Calculated properties

Ag2Zn8Ga [C2/m], (001) surface, 19.0 Å film
functional: HSE06
DOS within ~0.2 eV of EF: 0.232 states/eV per atom

Ca4AuCu [I422]
functional: r2SCAN
DOS within ~0.2 eV of EF: 0.678 states/eV per atom

BaAu₂Sn₂ [I4/mmm]
functional: PBEsol
DOS within ~0.2 eV of EF: 0.454 states/eV per atom

Nb₅Mo [P4/mmm]
functional: r2SCAN
DOS within ~0.2 eV of EF: 1.134 states/eV per atom

PtNiGe₂Si₂ [R3̄m]
functional: HSE06
DOS within ~0.2 eV of EF: 0.269 states/eV per atom

FeInF₆ [R3̄m]
functional: optB88-vdW
remark: not the ground state
DOS within ~0.2 eV of EF: 0.978 states/eV per atom
spin polarization near the Fermi level: -29.95 %
max. atomic spin moment ms: 1.865 Bohr magnetons

SrAu₂In₅ [C2/m]
functional: r2SCAN
DOS within ~0.2 eV of EF: 0.329 states/eV per atom
Hill-averaged shear modulus GH: 20.82 GPa
VRH Young's modulus: 55.67 GPa
Poisson's ratio from the Hill-averaged bulk and shear moduli: 0.337
longitudinal acoustic velocity (polycrystalline average): 3.098 km s⁻¹
transverse sound velocity vt of the polycrystalline aggregate: 1.537 km s⁻¹

W₂TiSiC₄ [P3m1], +1% biaxial strain in the (0001) plane
functional: BEEF-vdW
DOS within ~0.2 eV of EF: 0.496 states/eV per atom
strain energy: 2.253 meV per atom
half-trace of the in-plane stress tensor (compression negative): 2.874 GPa